Calculated properties

[DFT (r2SCAN)] Al₂Ni₄Zr (P2₁/m): unit-cell volume = 184.0 Å³, number of formula units Z = 2, volume per atom = 13.14 Å³
[DFT (r2SCAN)] SnCo₄Fe₅ (R3̄m): unit-cell volume (hexagonal axes) = 372.9 Å³, number of formula units Z = 3, volume per atom = 12.43 Å³
[DFT (r2SCAN)] Au₅Ag₆Sb (C2/m): unit-cell volume (Z = 2) = 432.5 Å³
[PBE+D3(BJ)] BiSb₅Te₉ (Cm): unit-cell volume = 954.8 Å³, number of formula units Z = 2
[HISS+SOC] Cr₅W (P1̄): unit-cell volume = 72.24 Å³, number of formula units Z = 1
[DFT (r2SCAN)] Ag₂CaF₈ (I422): unit-cell volume (Z = 2) = 319.7 Å³, volume per atom = 14.53 Å³
[r2SCAN+U+rVV10] Ni₂Fe₁₀O₂₁Se₂ (P321): unit-cell volume = 380.8 Å³, number of atoms in the cell = 35
[r2SCAN+U] CrBa₄F₁₀ (P1̄): unit-cell volume = 260.7 Å³, number of formula units Z = 1, volume per atom = 17.38 Å³
[hybrid DFT (HSE06)] TaZrK₂N₆ (Fm3̄m): unit-cell volume = 603.8 Å³, number of atoms in the cell = 40
[SevenNet-0 (machine-learned potential)] Ca4PSbO (I4mm): unit-cell volume = 340.2 Å³, number of formula units Z = 2
[HISS] KMnSe2 (I-4m2) (remark: doubtful: it relaxed to a cell whose proportions differ from the given one's by over 8%): unit-cell volume = 220.7 Å³, number of formula units Z = 2
[DFT-PBEsol] In₂Ag₃Mn (Pm): unit-cell volume (6 atoms) = 107.2 Å³